Calculated properties

A substitutional C impurity at the O site adjacent to a substitutional As impurity at the Si site in α-quartz silicon(IV) oxide in #154 was studied in HSE06 hybrid DFT (remark: As_Si–C_O(+1) can rearrange into a lower defect; As_Si–C_O can rearrange into a lower defect), where its binding energy E_b ((As_Si-C_O)• formed from As_Si• + C_O×, positive = bound) equals 1.89 eV. Within PBE0, a native O interstitial adjacent to a substitutional Zr impurity at the Hf site in baddeleyite-type hafnium(IV) oxide is found to have a binding energy E_b ((Zr_Hf-Oᵢ)•• formed from Zr_Hf× + Oᵢ••, positive = bound) of 0.04 eV, a binding energy E_b ((Zr_Hf-Oᵢ)× formed from Zr_Hf× + Oᵢ×, positive = bound) of 0.06 eV and a binding energy E_b ((Zr_Hf-Oᵢ)′′ formed from Zr_Hf× + Oᵢ′′, positive = bound) of 0.07 eV.